DFT results

| formula | space group | theory | result |
|---|---|---|---|
| PtZn2 | P-3m1, #164 | hybrid DFT (HSE06) | frequency of the lowest Γ-point optical mode (negative values denote imaginary frequencies) 86.65 cm⁻¹ |
| MgRu3Si2 | P4/mmm | DFT (r2SCAN) | elastic constant C11 381 GPa; elastic constant C12 147 GPa; elastic constant C13 115 GPa; elastic constant C33 292 GPa; elastic constant C44 93.6 GPa; elastic constant C66 102 GPa |